Simulation summary

| formula | symmetry | system | functional | result |
|---|---|---|---|---|
| Ca4BiAsN | I4mm, #107 | - | r²SCAN+rVV10 | ⟨V_Bader⟩(Ca) 14.3 Å3; ⟨V_Bader⟩(Bi) 51.9 Å3; ⟨V_Bader⟩(As) 45.9 Å3; ⟨V_Bader⟩(N) 18.4 Å3 |
| KEuGeS4 | P21, #4 | - | DFT-PBE | site-resolved spin magnetic moment of Eu 6.38 μ_B |
| BaCO3 | R3m, #160 | - | DFT-r2SCAN | position of the strongest Raman peak 199 1/cm; percent area of the most intense Raman band 51; Raman efficiency of the strongest peak 82 ×10⁻⁹ per cm per sr; Raman efficiency (total) 160 ×10⁻⁹ per cm per sr; mean ε∞ 2.78 |
| ordered Ba0.75Sr0.25C2 | C2, #5 | - | DFT-PBEsol | theoretical lowest direct bandgap 2.157 eV |
| RbScIn2Br6 | R-3, #148 | - | r²SCAN+rVV10 | in-plane (ab) electron effective mass 4.4 m₀; me* along c 2.8 m₀ |
| KBaHgS2F(001) surface | Pmmn, #59 | - | r²SCAN+rVV10 | surface ionization energy 2.71 eV |
| C22H24N4O4Zn | P-1 | - | r²SCAN+rVV10 | electron occupation of the 2p subshell per nitrogen atom 3.4; VBM-referenced center of mass of the occupied N 2p partial DOS -4.40 eV; electron occupation of the 1s subshell per hydrogen atom 0.7; VBM-referenced center of mass of the occupied H 1s partial DOS -5.74 eV; electron occupation of the 3d subshell per zinc atom 10; VBM-referenced center of mass of the occupied Zn 3d partial DOS -4.18 eV |
| HfZr2N | C2, #5 | - | HSE12s | DOS within ~0.4 eV of EF 0.385 states/eV per atom; energy of mixing ΔE_mix (reference states: Hf3N and Zr3N, both in space group P6322) -1.004 meV/atom |
| cubic YPt3(110)/monoclinic InGa3N4(010) [wurtzite (11-20)] junction | - | - | r²SCAN+rVV10 | smallest cross-interface atomic separation 2.03 Å; interfacial dipole 0.25 eV |
| Ni3Al2Si3(115) surface | Pmmn, #59 | treated as non-magnetic | DFT-r2SCAN | E_vac − EF 4.88 eV |
| Ca2ZnPN | P21/m, #11 | - | DFT-r2SCAN | elastic stiffness constant C11 126 GPa; elastic stiffness constant C12 46.0 GPa; elastic stiffness constant C13 41.1 GPa; elastic stiffness constant C22 179 GPa; elastic stiffness constant C23 27.5 GPa; elastic stiffness constant C33 110 GPa |
| ZnGaTe2I | Cm, #8 | - | r²SCAN+rVV10 | formation energy per atom -0.49 eV/atom |
| Y2Cu2P3 | C2/m | - | DFT-r2SCAN | N(EF) 0.046 per eV per atom |
| AgIrPt4Al8 | P2/m, #10 | - | optPBE-vdW | DOS within ~0.4 eV of EF 0.277 states/eV per atom |
| Ba2Cu2RhO6 | C2/m, #12 | - | r²SCAN+U | Ba-site Vzz -2.69 ×10²¹ V/m²; electric field gradient asymmetry η at the barium nucleus 0.47; Ba quadrupolar coupling constant CQ (absolute value) 15.3 MHz; highest-frequency Ba NQR line 7.95 MHz; Cu-site Vzz 3.90 ×10²¹ V/m²; electric field gradient asymmetry η at the copper nucleus 0.85 |
| GaPbIO6 | P312, #149 | under biaxial strain of -0.5% in the (0001) plane | SCAN | V/N 13.8 Å3/atom |
| LaMg5Cu2 | Immm, #71 | - | DFT-r2SCAN | 400–700 nm absorption cross section per volume of a sphere in water in the small-particle limit 22 μm²/μm³; 700–1350 nm absorption cross section per volume of a sphere in water in the small-particle limit 3.9 μm²/μm³ |
| YRhSb | Pnma, #62 | - | DFT-r2SCAN | N(EF) 0.45 per eV per atom |
| Ta2VMn3 | P63/mmc | - | MACE-MPA-0 (machine-learned potential) | isotropic shear modulus μ (Hill approximation) 58.40 GPa; Hill Young's modulus EH 161.0 GPa; elastic stiffness c11 332.4 GPa; elastic stiffness c12 178.5 GPa; elastic stiffness c13 172.6 GPa; elastic stiffness c33 284.9 GPa |
| Ag2HgGeSe2S2 | C2, #5 | - | r²SCAN+rVV10 | electron density-of-states effective mass 0.13 m₀; Nc at 300 K 1.2e+18 per cm³; gap to the next-higher conduction band 1.93 eV; hole effective mass 1.1 m₀; valence-band density-of-states effective mass 1.9 m₀; Nv at 300 K 6.4e+19 per cm³ |
| Hf3TaN4 | Pmm2, #25 | +2.25% uniaxial strain parallel to [100] | MACE-MPA-0 (machine-learned potential) | V/N 11.5 Å3/atom |
| Ba3ZnAlSn2 | Imm2, #44 | - | PET-MAD-S 1.6 (machine-learned potential) | formation energy per atom -0.64 eV/atom |
| RbGaS2 | C2/c | - | r²SCAN+rVV10 and r²SCAN | dimensionless Fröhlich coupling strength for electrons 1.73; conduction-band polaron binding energy 43 meV; electron polaron mass 0.43 m₀; hole Fröhlich coupling constant 4.13; Eb (hole polaron) 108 meV; effective LO phonon energy ħω_LO 24 meV |
| Y3AuC2 | P63/mmc, #194 | - | DFT-r2SCAN | 400–700 nm absorption cross section per volume of a sphere in water in the small-particle limit 18 μm²/μm³; 700–1350 nm absorption cross section per volume of a sphere in water in the small-particle limit 2.0 μm²/μm³ |